Computed values

With r²SCAN+rVV10, we obtain for Mo2WO8 (P-3m1, #164) a nearest neighbours (Mo–O) of 1.71 Å and a nearest neighbours (W–O) of 1.93 Å. Calculations on OsCeNaH6 (F-43m, #216) with r2SCAN meta-GGA yield a nearest neighbours (Os–H) of 1.71 Å, a nearest neighbours (Ce–H) of 2.57 Å and a nearest neighbours (Na–H) of 2.57 Å. Calculations on Cu2PdTi (Pmmn, #59) with r2SCAN meta-GGA yield a nearest neighbours (Cu–Cu) of 2.57 Å and a nearest neighbours (Ti–Pd) of 2.60 Å. With r2SCAN meta-GGA, we obtain for Pd3NiTi3 (C2/m, #12) a nearest neighbours (Ti–Ni) of 2.44 Å, a nearest neighbours (Ni–Pd) of 2.52 Å and a nearest neighbours (Ti–Pd) of 2.57 Å.